Computed values

Q: What does r²SCAN give for monoclinic Na<sub>3</sub>Sc<sub>2</sub>InO<sub>6</sub> (space group No. 12)?
A: The field gradient Vzz (Sc) is 1.96 ×10²¹ V/m², the field gradient's asymmetry (Sc) is 0.03, the quadrupole coupling size (Sc) is 10.4 MHz, the highest NQR line (Sc) is 2.23 MHz, the field gradient Vzz (In) is 5.19 ×10²¹ V/m² and the field gradient's asymmetry (In) is 0.05.

Task: estimate the r²SCAN result for KZn(CO3)F (space group P-6c2).
Answer: field gradient Vzz (K) -1.98 ×10²¹ V/m², field gradient's asymmetry (K) 0.00, quadrupole coupling size (K) 2.89 MHz, highest NQR line (K) 1.45 MHz, field gradient Vzz (Zn) 1.90 ×10²¹ V/m² and field gradient's asymmetry (Zn) 0.00

Q: What does r²SCAN give for orthorhombic MoRu<sub>6</sub>Al<sub>5</sub> (space group No. 65)?
A: The field gradient Vzz (Mo) is -0.59 ×10²¹ V/m², the field gradient's asymmetry (Mo) is 0.07, the quadrupole coupling size (Mo) is 0.312 MHz and the highest NQR line (Mo) is 0.093 MHz.

Task: estimate the r²SCAN result for Co2 Dy1 Si2 (space group #139).
Answer: field gradient Vzz (Co) -3.79 ×10²¹ V/m², field gradient's asymmetry (Co) 0.00, quadrupole coupling size (Co) 38.5 MHz, highest NQR line (Co) 8.25 MHz, field gradient Vzz (Si) 2.08 ×10²¹ V/m² and field gradient's asymmetry (Si) 0.00